We ran DFT (r2SCAN) on Na$_2$MnTiS$_4$ (P2/m) (temperature: 300 K) and found that its frequency below which heat is carried in 100 nm grains (50%) is 79 cm-1 and its frequency below which heat is carried in 100 nm grains (90%) is 196 cm-1. We ran DFT (r2SCAN) on AgCr$_2$S$_4$ (Fd$\bar{3}$m) (temperature: 600 K) and found that its frequency below which heat is carried in 100 nm grains (50%) is 55 cm-1 and its frequency below which heat is carried in 100 nm grains (90%) is 158 cm-1. When Ba$_2$YAlO$_5$ (P2$_1$/c) (temperature: 300 K) is calculated with DFT (r2SCAN), the frequency below which heat is carried in 100 nm grains (50%) is 51 cm-1 and the frequency below which heat is carried in 100 nm grains (90%) is 325 cm-1. When Y$_2$ScN$_3$ (P$\bar{3}$m1) (temperature: 300 K) is calculated with DFT (r2SCAN), the frequency below which heat is carried in 100 nm grains (50%) is 154 cm-1 and the frequency below which heat is carried in 100 nm grains (90%) is 360 cm-1. We ran DFT (r2SCAN) on MoO3 (R3c) (at 600 K) and found that its frequency below which heat is carried in 100 nm grains (50%) is 98 cm-1 and its frequency below which heat is carried in 100 nm grains (90%) is 402 cm-1. We ran DFT (r2SCAN) on LiPr2OsO6 (P21/c) (at 600 K) and found that its frequency below which heat is carried in 100 nm grains (50%) is 56 cm-1 and its frequency below which heat is carried in 100 nm grains (90%) is 164 cm-1. When LiUO2(BO3) (P21/c) (at 300 K) is calculated with DFT (r2SCAN), the frequency below which heat is carried in 100 nm grains (50%) is 53 cm-1 and the frequency below which heat is carried in 100 nm grains (90%) is 191 cm-1. When Cu$_2$ZnIn$_2$S$_5$ (Cm) (temperature: 300 K) is calculated with DFT (r2SCAN), the frequency below which heat is carried in 100 nm grains (50%) is 48 cm-1 and the frequency below which heat is carried in 100 nm grains (90%) is 101 cm-1. We ran DFT (r2SCAN) on Y$_6$RhO$_{12}$ (R$\bar{3}$) (temperature: 600 K) and found that its frequency below which heat is carried in 100 nm grains (50%) is 71 cm-1 and its frequency below which heat is carried in 100 nm grains (90%) is 267 cm-1. We ran DFT (r2SCAN) on Hf2Pt2InBi (I-42d) (at 300 K) and found that its frequency below which heat is carried in 100 nm grains (50%) is 64 cm-1 and its frequency below which heat is carried in 100 nm grains (90%) is 116 cm-1. We ran r²SCAN+rVV10 on Sr$_2$CaSnSe$_4$ (P2/m) (temperature: 300 K) and found that its frequency below which heat is carried in 100 nm grains (50%) is 64 cm-1 and its frequency below which heat is carried in 100 nm grains (90%) is 130 cm-1. When Be3Mn4Si3O12Se (P-43n) (at 300 K) is calculated with r²SCAN+U, the frequency below which heat is carried in 100 nm grains (50%) is 72 cm-1 and the frequency below which heat is carried in 100 nm grains (90%) is 201 cm-1. When Mo2TeSe3 (P3m1) (at 300 K) is calculated with r²SCAN+rVV10, the frequency below which heat is carried in 100 nm grains (50%) is 79 cm-1 and the frequency below which heat is carried in 100 nm grains (90%) is 131 cm-1. We ran r²SCAN+U on Ni$_2$FeRhO$_6$ (R3) (temperature: 600 K) and found that its frequency below which heat is carried in 100 nm grains (50%) is 106 cm-1 and its frequency below which heat is carried in 100 nm grains (90%) is 227 cm-1. When beta-aluminium hydride (temperature: 600 K) is calculated with DFT (r2SCAN), the frequency below which heat is carried in 100 nm grains (50%) is 123 cm-1 and the frequency below which heat is carried in 100 nm grains (90%) is 240 cm-1. When trigonal V$_6$C$_5$ (temperature: 300 K) is calculated with DFT (r2SCAN), the frequency below which heat is carried in 100 nm grains (50%) is 163 cm-1 and the frequency below which heat is carried in 100 nm grains (90%) is 224 cm-1. We ran DFT (r2SCAN) on spinel Co$_2$MnS$_4$ (temperature: 600 K) and found that its frequency below which heat is carried in 100 nm grains (50%) is 92 cm-1 and its frequency below which heat is carried in 100 nm grains (90%) is 228 cm-1. We ran DFT (r2SCAN) on Ti(AsO4)F (C2/c) (at 300 K) and found that its frequency below which heat is carried in 100 nm grains (50%) is 88 cm-1 and its frequency below which heat is carried in 100 nm grains (90%) is 317 cm-1. When CuFeAlO$_4$ (P4$_1$22) (temperature: 300 K) is calculated with r²SCAN+U, the frequency below which heat is carried in 100 nm grains (50%) is 73 cm-1 and the frequency below which heat is carried in 100 nm grains (90%) is 259 cm-1. When KSnSb (P6$_3$mc) (temperature: 600 K) is calculated with r²SCAN+rVV10, the frequency below which heat is carried in 100 nm grains (50%) is 37 cm-1 and the frequency below which heat is carried in 100 nm grains (90%) is 64 cm-1. When La4N2S3 (Pnnm) (at 600 K) is calculated with DFT (r2SCAN), the frequency below which heat is carried in 100 nm grains (50%) is 58 cm-1 and the frequency below which heat is carried in 100 nm grains (90%) is 233 cm-1. When Mg$_2$GaO$_2$(BO$_3$) (Pbam) (temperature: 600 K) is calculated with DFT (r2SCAN), the frequency below which heat is carried in 100 nm grains (50%) is 120 cm-1 and the frequency below which heat is carried in 100 nm grains (90%) is 346 cm-1. We ran r²SCAN+rVV10 on YInSe$_3$ (R3m) (temperature: 600 K) and found that its frequency below which heat is carried in 100 nm grains (50%) is 49 cm-1 and its frequency below which heat is carried in 100 nm grains (90%) is 81 cm-1. We ran r²SCAN+rVV10 on chalcopyrite MgSnAs$_2$ (temperature: 300 K) and found that its frequency below which heat is carried in 100 nm grains (50%) is 51 cm-1 and its frequency below which heat is carried in 100 nm grains (90%) is 115 cm-1. We ran DFT (r2SCAN) on Rb2W3O9(TeO3) (P31c) (at 600 K) and found that its frequency below which heat is carried in 100 nm grains (50%) is 69 cm-1 and its frequency below which heat is carried in 100 nm grains (90%) is 442 cm-1.